Computed values

Within BEEF-vdW, CaCePd2As2 (space group Pmma) (remark: doubtful: it includes the strain energy of another functional's geometry) is found to have an energy relative to the P-3m1 order of 14.03 meV/atom.